With DFT-r2SCAN, we obtain for CdGa4O12Sc2Ti (space group P-1) a bulk modulus of 152 GPa.
Calculations on MnPo (space group P4/nmm) with r²SCAN+rVV10 yield a bulk modulus of 19 GPa.
Calculations on NbRuSc (space group Pmmm) with PET-OMat-S (machine-learned potential) yield a bulk modulus of 145 GPa.
Calculations on Cu4FeS4 (space group I-42m) with PET-OMat-S (machine-learned potential) yield a bulk modulus of 75 GPa.